First-principles data

OsCa2O6 (P-3); SevenNet-l3i5+D3(BJ) (machine-learned potential); lowest zone-centre optic mode frequency (negative when imaginary): 94.84 1/cm
AuBa2O2I (11-20) (R-3m), 4.3 Å thin film; BEEF-vdW; surface IP: 3.97 eV
garnet-type W2Nd3Li3O12; DFT-r2SCAN; stiffness coefficient c11: 240 GPa; stiffness coefficient c12: 82.7 GPa; stiffness coefficient c44: 71.3 GPa
tetragonal InKRb2F6; DFT-r2SCAN (remark: has imaginary modes); lowest phonon frequency ω_min (imaginary shown as negative): -15 1/cm; maximum phonon wavenumber: 500 1/cm